Simulation summary

HSEsol run on AgMg2InTe4 (space group #111) finished: unit cell volume (Z = 1) = 263.4 Å³
DFT-r2SCAN run on K2Lu3Zn6Ge4 (space group #156) finished: volume of the conventional unit cell (Z = 1) = 333.9 Å³
DFT (LDA) run on LaCu2 (space group #191) finished: cell volume (Z = 1) = 57.33 Å³
HISS run on Ba2Ag (space group #139) finished: unit cell volume = 273.8 Å³, number of atoms in the cell = 6
DFT (LDA) run on TaWTe4 (space group #187) finished: unit-cell volume (6 atoms) = 146.2 Å³, volume per atom = 24.36 Å³
DFT-r2SCAN run on Hf3Co2Li3 (space group #189) finished: conventional cell volume = 133.6 Å³, number of formula units Z = 1
DFT-r2SCAN run on LuTc4Ge2 (space group #65) finished: unit-cell volume (14 atoms) = 234.8 Å³
PET-OMat-S (machine-learned potential) run on Pd2GaAl3 (space group #42) finished: unit cell volume = 397.8 Å³, number of formula units Z = 4
r2SCAN+rVV10 run on C4N4S3 (space group P21/m) finished: conventional cell volume (Z = 2) = 317.0 Å³
vdW-DF3-opt2 run on MoNb2N3 (space group #194) finished: unit-cell volume (12 atoms) = 125.2 Å³
DFT-PBEsol run on Ba3Ag4In2 (space group #12) finished: conventional cell volume = 520.8 Å³, number of atoms in the cell = 18, volume per atom = 28.94 Å³
DFT-PBEsol run on Ba2Y2O5 (space group #12) finished: unit cell volume (18 atoms) = 305.0 Å³, volume per atom = 16.95 Å³
RPBE run on WC-type NbN (space group #187) finished: unit cell volume = 22.19 Å³, number of atoms in the cell = 2
rev-vdW-DF2 run on monoclinic N2O4 (space group P21/c) finished: volume of the conventional unit cell = 160.1 Å³, number of formula units Z = 2
PET-OMat-S+D3(BJ) (machine-learned potential) run on HfZrO4 (space group #113) finished: unit-cell volume (12 atoms) = 152.5 Å³, volume per atom = 12.71 Å³
DFT-PBEsol run on Na2HF (space group #123) finished: volume of the unit cell = 51.74 Å³, number of formula units Z = 1, volume per atom = 12.93 Å³